crystal  space group  case  method  remark  result
TiTaMoRu  F-43m  Hf substituting for Ta, 1 in 8  DFT-PBEsol  -  density of states within about 0.4 eV of the Fermi level 0.693 states/eV per atom
LiNb₄O₆  Pmmm, no. 47  -  DFT-PBEsol  -  density of states within about 0.4 eV of the Fermi level 0.275 states/eV per atom
Mn₃Co₂PtCu₂  Fmm2, no. 42  -  DFT-PBEsol  doubtful  density of states within about 0.4 eV of the Fermi level 0.974 states/eV per atom; largest spin moment on one atom 2.976 μB
Mo₁₀B₄AsP  I422, no. 97  uniaxially strained by -2% along [100]  r2SCAN+D3(BJ)  -  density of states within about 0.4 eV of the Fermi level 0.609 states/eV per atom; energy relative to the unstrained cell 5.462 meV/atom; uniaxial stress, positive in tension -7.129 GPa
Sc₃Ir₂CoSn₃  P-62m, no. 189  -  DFT-PBEsol  -  density of states within about 0.4 eV of the Fermi level 0.596 states/eV per atom; largest spin moment on one atom 0.000 μB
Mo5Ge3  I4/mcm  -  MS-B86bl  -  density of states within about 0.4 eV of the Fermi level 0.658 states/eV per atom
Pb₃FeNb₂O₉  P-3m1, no. 164  at the lattice parameters of Ba₃FeNb₂O₉  DFT-r2SCAN  -  density of states within about 0.4 eV of the Fermi level 0.150 states/eV per atom; spin polarisation near the Fermi level -84.60 %; largest spin moment on one atom 3.693 μB
Pd₃Ni₃GeSi₅  P4mm, no. 99  uniaxially strained by -2.4% along [110]  DFT (LDA)  -  density of states within about 0.4 eV of the Fermi level 0.304 states/eV per atom
luzonite Cu₃AsS₄  -  iridium substituting for arsenic (Ir(As)), 1 of 4 replaced  DFT-HSE06  -  density of states within about 0.4 eV of the Fermi level 0.031 states/eV per atom
Sr₈MgIn₂  Immm, no. 71  tin substituting for indium (Sn(In)), 1 of 6 replaced  DFT-PBEsol  -  density of states within about 0.4 eV of the Fermi level 0.886 states/eV per atom
Sc₄As₃Te  P6₃/mmc, no. 194  bismuth substituting for arsenic (Bi(As)) (site 1 of 2), x_Bi = 4.17%  DFT-PBEsol  -  density of states within about 0.4 eV of the Fermi level 0.291 states/eV per atom
YNbSn  P4/nmm, no. 129  neutral vacant tin site (Va(Sn)), 24-atom supercell  DFT-HSE06  -  density of states within about 0.4 eV of the Fermi level 0.753 states/eV per atom
NiAuAgIn₂  P3m1, no. 156  -  DFT-HSE06  -  density of states within about 0.4 eV of the Fermi level 0.383 states/eV per atom
NbMoO₄  I-4m2, no. 119  neutral vacant oxygen site (Va(O)) (next to 1 Mo and 2 Nb), 30-atom supercell  DFT-HSE06  -  density of states within about 0.4 eV of the Fermi level 0.170 states/eV per atom
Ti₃Pt  Pm-3n, no. 223  -  vdW-DF3-opt1  -  density of states within about 0.4 eV of the Fermi level 1.264 states/eV per atom
Zr₄Ti₃N₇  P-1, no. 2  neutral vacant nitrogen site (Va(N)) (next to 6 Zr), 28-atom supercell  DFT-HSE06  -  density of states within about 0.4 eV of the Fermi level 0.324 states/eV per atom